Task: estimate the r²SCAN result for HfP4S12 (I41/a) (evaluated at temperature T = 300 K).
Answer: frequency below which heat is carried (50%) 40 cm-1 and frequency below which heat is carried (90%) 156 cm-1